First-principles data

[r2SCAN+U] Ba2FeInO5 [Imma]: magnetic moment = 0.00 μB/atom
[DFT-r2SCAN] CaMnCoAs₂ [Cm]: magnetic moment = 0.00 μB/atom
[r2SCAN+rVV10] Ba₂RhGa [R3m]: magnetic moment = 0.10 μB/atom
[r2SCAN+rVV10] BiAuO(SO₄) [P2₁/c]: magnetic moment = 0.00 μB/atom
[r2SCAN+rVV10] Ba₂LaNpS₆ [P2₁/c]: magnetic moment = 0.00 μB/atom
[r2SCAN+rVV10] Mg₂PtO₄ [P4₃22]: magnetic moment = 0.00 μB/atom
[r2SCAN+rVV10] Ba₂ZnSnN [P2₁/m]: magnetic moment = 0.07 μB/atom
[DFT-r2SCAN] MgZr₆Al₃C₈ [Pm]: magnetic moment = 0.00 μB/atom
[DFT-r2SCAN] YMgIr [Pnma]: magnetic moment = 0.00 μB/atom
[DFT-r2SCAN] Sc₄Mg₂Hf [Cmmm]: magnetic moment = 0.00 μB/atom
[DFT (LDA)] VPt₇ [Fm3̄m] (remark: doubtful): magnetic moment = 0.14 μB/atom
[DFT-r2SCAN] YIr₂Ga₂ [P4/nmm]: magnetic moment = 0.00 μB/atom